Simulation summary

a calculation of effective masses (r2SCAN on HSE06's structure, without spin-orbit coupling) gives ordered SrSe$_{0.5}$S$_{0.5}$ in R$\bar{3}$m, No. 166 an energy separation between the VBM and the opposite-spin valence band edge of 0.00 eV. a calculation of effective masses (r2SCAN on HSE06's structure, without spin-orbit coupling) predicts that HgAl$_{2}$O$_{4}$ in Fd$\bar{3}$m, No. 227 has an energy separation between the VBM and the opposite-spin valence band edge of 0.00 eV. a calculation of effective masses (r2SCAN on HSE06's structure, without spin-orbit coupling) predicts that roquesite (CuInS$_{2}$) has an energy separation between the VBM and the opposite-spin valence band edge of 0.00 eV and a r2SCAN mean effective mass m* of the heavier carrier type of 1.04 m_e.